Simulation summary

r²SCAN+rVV10 gives RuBrCl2 [Ama2] a formation energy of -0.68 eV/atom.

r2SCAN meta-GGA gives AgBi2ScS5 [Cmc21] a formation energy of -0.81 eV/atom.

r2SCAN meta-GGA gives a configurationally random alloy of AlxSc1−xB2 (x = 0.5) [P6/mmm] a formation energy of -0.47 eV/atom.

HSE06 hybrid DFT gives SrSiTeO6 [P312] a formation energy of -2.17 eV/atom.

r²SCANh predicts that K6Ir2O9 [Pmmn] has a formation energy of -1.30 eV/atom.

r2SCAN meta-GGA predicts that IrPTe [P21/c] has a formation energy of -0.59 eV/atom.

r2SCAN meta-GGA gives Mn3Ga2Si4 [Cmcm] a formation energy of -0.19 eV/atom.

r2SCAN meta-GGA predicts that AlV3O9 [C2/c] has a formation energy of -2.65 eV/atom.